Calculated properties

KLiPu2Te4 in Cmcm was studied in r2SCAN+rVV10, where its magnitude of the Pu spin magnetic moment with spin-orbit coupling equals 4.79 μB.

BaMn$_2$Bi$_2$ in I4/mmm, tetragonal was studied in r2SCAN+rVV10, where its magnitude of the Mn spin magnetic moment with spin-orbit coupling equals 4.25 μB.

Within r2SCAN+rVV10, KZnUTe$_3$ in P2$_1$/m, monoclinic is found to have a magnitude of the U spin magnetic moment with spin-orbit coupling of 2.61 μB and a net spin moment with SOC of 2.89 μB per formula unit.

Within DFT (r2SCAN), Ac$_3$RuO$_6$(BO$_3$) in P6$_3$, hexagonal is found to have a magnitude of the Ru spin magnetic moment with spin-orbit coupling of 0.98 μB.

Within DFT (r2SCAN), Eu$_2$SnO$_4$ in Pbam, orthorhombic is found to have a magnitude of the Eu spin magnetic moment with spin-orbit coupling of 6.59 μB and a net spin moment with SOC of 13.80 μB per formula unit.

Within r2SCAN+U+rVV10, CsMn$_2$SnBr$_8$ in P-3, trigonal is found to have a magnitude of the Mn spin magnetic moment with spin-orbit coupling of 4.33 μB, a magnitude of the Sn spin magnetic moment with spin-orbit coupling of 0.20 μB and a net spin moment with SOC of 9.01 μB per formula unit.

K4Pa3UO12 in Im-3m was studied in DFT (r2SCAN), where its magnitude of the U spin magnetic moment with spin-orbit coupling equals 0.84 μB and its net spin moment with SOC equals 0.94 μB per formula unit.

MgVIr$_2$ in P4/mmm, tetragonal was studied in DFT (r2SCAN), where its magnitude of the V spin magnetic moment with spin-orbit coupling equals 0.61 μB and its net spin moment with SOC equals 0.65 μB per formula unit.

HfTiMnRu in F-43m, cubic was studied in DFT (r2SCAN), where its magnitude of the Hf spin magnetic moment with spin-orbit coupling equals 0.18 μB, its magnitude of the Ti spin magnetic moment with spin-orbit coupling equals 0.61 μB, its magnitude of the Mn spin magnetic moment with spin-orbit coupling equals 1.65 μB, its magnitude of the Ru spin magnetic moment with spin-orbit coupling equals 0.18 μB and its net spin moment with SOC equals 0.69 μB per formula unit.

Within r2SCAN+U, Pb$_2$Bi$_2$NiTi$_3$O$_{12}$ in P1, triclinic is found to have a magnitude of the Ni spin magnetic moment with spin-orbit coupling of 1.67 μB.

SrPaCl6 in C2/m was studied in r2SCAN+rVV10, where its magnitude of the Pa spin magnetic moment with spin-orbit coupling equals 0.86 μB and its net spin moment with SOC equals 0.94 μB per formula unit.

Within DFT (r2SCAN), Sr$_2$CuUO$_6$ in C2/m, monoclinic is found to have a magnitude of the Cu spin magnetic moment with spin-orbit coupling of 0.64 μB.

Ba4Nb3O12Pu in Im-3m was studied in DFT (r2SCAN), where its magnitude of the Pu spin magnetic moment with spin-orbit coupling equals 3.86 μB, its magnitude of the Nb spin magnetic moment with spin-orbit coupling equals 0.31 μB and its net spin moment with SOC equals 6.61 μB per formula unit.

Within r2SCAN+U, BaBiPuO$_6$ in P-31c, trigonal is found to have a magnitude of the Pu spin magnetic moment with spin-orbit coupling of 1.17 μB.

Within DFT (r2SCAN), ZrMn$_4$Pt$_{15}$ in P4/mmm, tetragonal is found to have a magnitude of the Mn spin magnetic moment with spin-orbit coupling of 4.08 μB and a net spin moment with SOC of 18.29 μB per formula unit.

Ti$_8$PdSi$_2$Sb$_4$ in I-42m, tetragonal was studied in DFT (r2SCAN), where its magnitude of the Ti spin magnetic moment with spin-orbit coupling equals 0.30 μB.

Within r2SCAN+U, SrFe2AmO6 in Pmn21 is found to have a magnitude of the Fe spin magnetic moment with spin-orbit coupling of 3.87 μB, a magnitude of the Am spin magnetic moment with spin-orbit coupling of 4.55 μB and a net spin moment with SOC of 4.84 μB per formula unit.

TiMn$_2$Pt in P4/mmm, tetragonal was studied in DFT (r2SCAN), where its magnitude of the Ti spin magnetic moment with spin-orbit coupling equals 1.10 μB, its magnitude of the Mn spin magnetic moment with spin-orbit coupling equals 3.56 μB and its net spin moment with SOC equals 5.84 μB per formula unit.

TlZnCrF6 in P312 was studied in r2SCAN+U, where its magnitude of the Cr spin magnetic moment with spin-orbit coupling equals 2.42 μB and its net spin moment with SOC equals 3.00 μB per formula unit.

Within r2SCAN+U+rVV10, Pb2Cu2Cl7 in C2/m is found to have a magnitude of the Cu spin magnetic moment with spin-orbit coupling of 0.32 μB.

RbAmGeS$_4$ in P2$_1$, monoclinic was studied in r2SCAN+rVV10, where its magnitude of the Am spin magnetic moment with spin-orbit coupling equals 5.69 μB and its net spin moment with SOC equals 5.85 μB per formula unit.

GdBiI$_6$ in C2, monoclinic was studied in r2SCAN+rVV10, where its magnitude of the Gd spin magnetic moment with spin-orbit coupling equals 6.98 μB and its net spin moment with SOC equals 6.98 μB per formula unit.

MnAu$_7$ in Fm-3m, cubic was studied in DFT (r2SCAN), where its magnitude of the Mn spin magnetic moment with spin-orbit coupling equals 4.42 μB.

Zr$_6$MnBi$_2$ in P-62m, hexagonal was studied in DFT (r2SCAN), where its magnitude of the Mn spin magnetic moment with spin-orbit coupling equals 3.03 μB.